- Ni3WO6 in R3: r2SCAN+U conventional cell volume (hexagonal axes) 309.9 Å³, number of atoms in the cell 30, volume per atom 10.33 Å³
- YCo2Mg3 in P6/mmm: optB86b-vdW conventional cell volume (6 atoms) 109.3 Å³
- HfZr4MoSi4 in P4/m: DFT-PBEsol conventional cell volume 173.7 Å³, number of atoms in the cell 10
- scheelite-type KIO4: BLYP conventional cell volume (24 atoms) 467.8 Å³
- Ge2C in I4/mmm: rev-vdW-DF2 conventional cell volume 90.10 Å³, number of formula units Z 2, volume per atom 15.02 Å³
- wurtzite CdSe in P63mc: PBE+D3(BJ) conventional cell volume (Z = 2) 115.4 Å³
- TiMoNH in R3m: PET-OMat-S (machine-learned potential) conventional cell volume (hexagonal axes, Z = 3) 112.1 Å³
- NdC6N9 in Cmcm: DFT-r2SCAN conventional cell volume (Z = 4) 934.4 Å³, volume per atom 14.60 Å³
- SnGe4 in C2/m: MACE-MPA-0 (machine-learned potential) conventional cell volume 511.8 Å³, number of formula units Z 4
- HfCoNiSi2 in C2/m: DFT-r2SCAN conventional cell volume 263.4 Å³, number of atoms in the cell 20
- L12 LuPt3 in Pm-3m: PET-OMat (a learned potential that was trained on PBE), at its own relaxed structure and not DFT's conventional cell volume (Z = 1) 67.48 Å³, volume per atom 16.87 Å³
- Na2VFeO4 in C2: PBE+U conventional cell volume (Z = 6) 530.9 Å³
- CuIn3N2S2 in P-4m2: DFT-PBEsol conventional cell volume (8 atoms) 143.5 Å³, volume per atom 17.93 Å³
- Ca4In3Si in Im-3m: DFT-r2SCAN conventional cell volume 430.9 Å³, number of formula units Z 2
- ZrTaCuGeSi2Se in P4/nmm: DFT-r2SCAN conventional cell volume 228.2 Å³, number of formula units Z 2, volume per atom 16.30 Å³
- cristobalite-like BPO4: revTPSS conventional cell volume (Z = 2) 129.7 Å³
- BAl3AsSb3 in R3m: DFT-HSE06 conventional cell volume (hexagonal axes) 595.5 Å³, number of formula units Z 3
- In2PAs in P3m1: DFT-PBEsol conventional cell volume (4 atoms) 107.1 Å³, volume per atom 26.77 Å³
- Sn5Ge11 in Pm: SevenNet-l3i5 (machine-learned potential) conventional cell volume 438.6 Å³, number of atoms in the cell 16, volume per atom 27.41 Å³
- TiSiTa2C4 in P2/m: HSEsol conventional cell volume (Z = 1) 79.77 Å³, volume per atom 9.971 Å³
- Bi3SbTe6 in Pm: PBE+D3(BJ) conventional cell volume (Z = 1) 331.7 Å³
- MoTiN2 in P-6m2: DFT (LDA) conventional cell volume (Z = 1) 37.19 Å³
- Tl3BaSr8PdNb11O40 in Pm: r2SCANh conventional cell volume 913.9 Å³, number of atoms in the cell 64
- SiGe7 in I-42m: DFT-PBEsol conventional cell volume 358.8 Å³, number of formula units Z 2